| compound | symmetry | method | result |
|---|---|---|---|
| rock-salt KH | - | PBEsol | conventional cell volume (Z = 4) 176.0 Å³ |
| tetragonal Pd2GaSi | P4/mmm | r2SCAN | conventional cell volume (4 atoms) 57.03 Å³ |
| O3-NaCoO2 | - | r2SCAN | conventional cell volume (hexagonal axes, 12 atoms) 111.3 Å³ |
| cubic Ni3AgO4 | Fm-3m | PBE+U | conventional cell volume (Z = 8) 823.0 Å³ |
| trigonal Na2ZrAs2 | P-3m1 | r2SCAN | conventional cell volume (5 atoms) 114.7 Å³ |
| trigonal Hg2SnF6 | P-31m | PBE | conventional cell volume 159.4 Å³; number of atoms in the cell 9 |
| tetragonal Ag3NiAl4 | P4/mmm | TM | conventional cell volume 119.5 Å³; number of atoms in the cell 8; volume per atom 14.94 Å³ |
| cubic Pt | Fm-3m | PBE | conventional cell volume (4 atoms) 62.41 Å³ |